Simulation summary

SrKCO<sub>3</sub>F in No. 187 | SevenNet-l3i5 (machine-learned potential) | cell volume (7 atoms) 117.1 Å³
Ga2BP3 in P3m1 | LDA | cell volume (6 atoms) 101.1 Å³ | volume per atom 16.85 Å³
PtHfGe in No. 189 | SCAN | cell volume (9 atoms) 147.8 Å³
HfY<sub>2</sub>O<sub>5</sub> in No. 63 | MACE-MPA-0 (machine-learned potential) | cell volume 508.4 Å³ | number of formula units Z 4